| Formula | Symmetry | Functional | Remark | E_f [eV atom⁻¹] | expt. |
|---|---|---|---|---|---|
| Cu4PdNb | F-43m | DFT (r2SCAN) | - | -0.1 | - |
| In5GaN6 | C222 | DFT-PBEsol | - | -0.1 | - |
| SnMo3Ti3Ge | R3 | DFT (r2SCAN) | - | -0.3 | - |
| tetragonal CsO2 | I4/mmm | optB88-vdW | - | -1.1 | formation enthalpy -0.989 eV/atom (298 K) |
| CuSrP | P-6m2 | hybrid DFT (HSE06) | doubtful: it includes the strain energy of another functional's geometry | -0.9 | - |
| Na2O | Pnma | DFT-PBEsol | - | -1.2 | Na2O (anti-fluorite, Fm-3m): formation enthalpy -99.4 kcal/mol (298 K) |
| Sc8SiSe4S3 | R-3m | DFT (r2SCAN) | - | -1.8 | - |
| Sn2InPt2PdCe3 | Amm2 | DFT (r2SCAN) | - | -1.1 | - |
| Al4Ti2Sc | I4/mmm | DFT (r2SCAN) | - | -0.5 | - |
| SnHf2Se4Te2 | P3m1 | r2SCAN+D3(BJ) | - | -1.0 | - |
| ordered MgSe0.6Te0.4 | Imm2 | PBEsol+D3(BJ) | - | -1.0 | - |
| AlPtNi | Pnma | DFT-PBEsol | - | -0.7 | - |
| Ba2Ag2Ga3 | C2/m | DFT (r2SCAN) | - | -0.3 | - |
| ReMoNb2S8 | P3m1 | rVV10 | - | -0.9 | - |
| A15 IrV3 | - | PET-OMATPES (a learned potential that was trained on r2SCAN), at its own relaxed structure and not DFT's | - | -0.6 | - |
| InPdCa2 | R3m | r2SCAN+rVV10 | - | -0.5 | - |